First-principles data

Compound  Space group  Case  Theory  Remark  Result  observed
hexagonal Hf<sub>3</sub>ZrNb<sub>2</sub>N<sub>6</sub> (hafnium zirconium niobium nitride)  #187  -  rVV10  -  energy of formation -1.54 eV/atom  -
melt-quenched amorphous Ge<sub>21</sub>Si<sub>18</sub>S<sub>61</sub>  -  -  r2SCAN+rVV10  a learned potential made the glass  harmonic heat capacity (500 K) 0.589 J/(g K); harmonic heat capacity (600 K) 0.599 J/(g K)  -
α-Gd(10-10)  -  Gd-terminated, with Gd beneath  r2SCAN meta-GGA  -  moment within spheres of topmost atoms (Gd) 7.73 μB  -
Pd(001) on SiC(11−20) (4H structure)  -  -  r2SCAN+rVV10 with HSE06 band edges  -  electron barrier 1.86 eV  Pd on SiC (6H): Schottky barrier for electrons 1.6 eV (n-type, C-face, I-V)
B1 LaAs  -  hole carriers  HSE06 + spin-orbit coupling  -  Seebeck coefficient at 300 K (doping 1e+18 per cm³) -34 μV/K; Seebeck coefficient at 300 K (doping 1e+19 per cm³) -27 μV/K; Seebeck coefficient at 300 K (doping 1e+20 per cm³) 43 μV/K; Seebeck coefficient at 300 K (doping 1e+21 per cm³) 45 μV/K  -
CdAs2  I4122  +1.6% uniaxial strain along [001], other dimensions held  DFT-LDA  -  energy relative to the unstrained cell 1.641 meV/atom; uniaxial stress, positive in tension 1.528 GPa  -
Y4Se3S2  C2/m  -  r2SCAN+rVV10  -  wavelength (dip in reflectance) 600 nm; reflectance (dip in reflectance) 4 %  -
SrNiGeSi2  I4mm  -  r2SCAN meta-GGA  -  permittivity at 633 nm (ε1) 4.6; permittivity at 633 nm (ε2) 17  -